wurtz-stannite Ag2CdGeS4
functional: AMSET without the carriers' screening of phonons (r2SCAN's bands fitted to HSE06's, with spin-orbit coupling)
fraction of hole scattering due to polar phonons in the pure crystal at 600 K: 91 %
AMSET peak σS² along the most favorable axis divided by σS² along the least favorable axis at equal p-type doping and 600 K: 3.5
(S²σ)_max for hole doping along the highest-PF axis (AMSET, T = 600 K): 9.8 μW/(cm K²)
AMSET electrical conductivity at 600 K for a hole concentration of 10¹⁹ cm⁻³: 8 S/cm
μh (p = 10¹⁹ cm⁻³, 600 K, AMSET): 5 cm2/V·s

HgZn4Se5 (R3m)
functional: AMSET without the carriers' screening of phonons (r2SCAN's bands fitted to HSE06's, with spin-orbit coupling)
fraction of hole scattering due to polar phonons in the pure crystal at 600 K: 93 %
AMSET peak σS² along the most favorable axis divided by σS² along the least favorable axis at equal p-type doping and 600 K: 46.4
(S²σ)_max for hole doping along the highest-PF axis (AMSET, T = 600 K): 3.9 μW/(cm K²)
AMSET electrical conductivity at 600 K for a hole concentration of 10¹⁹ cm⁻³: 15 S/cm
μh (p = 10¹⁹ cm⁻³, 600 K, AMSET): 9 cm2/V·s

CuBe2GaTe4 (I-42m)
functional: AMSET without the carriers' screening of phonons (r2SCAN's bands fitted to HSE06's, with spin-orbit coupling)
fraction of hole scattering due to polar phonons in the pure crystal at 600 K: 93 %
AMSET peak σS² along the most favorable axis divided by σS² along the least favorable axis at equal p-type doping and 600 K: 1.0
(S²σ)_max for hole doping along the highest-PF axis (AMSET, T = 600 K): 22.3 μW/(cm K²)
AMSET electrical conductivity at 600 K for a hole concentration of 10¹⁹ cm⁻³: 102 S/cm
μh (p = 10¹⁹ cm⁻³, 600 K, AMSET): 64 cm2/V·s

TlIn5S6 (P21/m)
functional: AMSET without the carriers' screening of phonons (r2SCAN's bands fitted to HSE06's, with spin-orbit coupling)
fraction of hole scattering due to polar phonons in the pure crystal at 600 K: 97 %
AMSET peak σS² along the most favorable axis divided by σS² along the least favorable axis at equal p-type doping and 600 K: 3.5
(S²σ)_max for hole doping along the highest-PF axis (AMSET, T = 600 K): 3.5 μW/(cm K²)
AMSET electrical conductivity at 600 K for a hole concentration of 10¹⁹ cm⁻³: 18 S/cm
μh (p = 10¹⁹ cm⁻³, 600 K, AMSET): 11 cm2/V·s

CuPt-ordered GaAlAs2 (R3m)
functional: AMSET without the carriers' screening of phonons (r2SCAN's bands fitted to HSE06's, with spin-orbit coupling)
fraction of hole scattering due to polar phonons in the pure crystal at 600 K: 89 %
AMSET peak σS² along the most favorable axis divided by σS² along the least favorable axis at equal p-type doping and 600 K: 1.1
(S²σ)_max for hole doping along the highest-PF axis (AMSET, T = 600 K): 31.5 μW/(cm K²)
AMSET electrical conductivity at 600 K for a hole concentration of 10¹⁹ cm⁻³: 94 S/cm
μh (p = 10¹⁹ cm⁻³, 600 K, AMSET): 59 cm2/V·s

Cu2ZnIn2S5 (Cm)
functional: AMSET without the carriers' screening of phonons (r2SCAN's bands fitted to HSE06's, with spin-orbit coupling)
fraction of hole scattering due to polar phonons in the pure crystal at 600 K: 93 %
AMSET peak σS² along the most favorable axis divided by σS² along the least favorable axis at equal p-type doping and 600 K: 23.7
(S²σ)_max for hole doping along the highest-PF axis (AMSET, T = 600 K): 15.7 μW/(cm K²)
AMSET electrical conductivity at 600 K for a hole concentration of 10¹⁹ cm⁻³: 19 S/cm
μh (p = 10¹⁹ cm⁻³, 600 K, AMSET): 12 cm2/V·s